{"compound": "orthorhombic Mg3Pd2Au3", "space_group": "No. 47", "method": "r²SCAN", "states at Fermi level with spin-orbit coupling [per eV per atom]": 0.33}
{"compound": "rhombohedral La2HfCo9", "space_group": "No. 166", "method": "r²SCAN", "states at Fermi level with spin-orbit coupling [per eV per atom]": 0.92, "cohesive energy with spin-orbit coupling [eV/atom]": 4.58}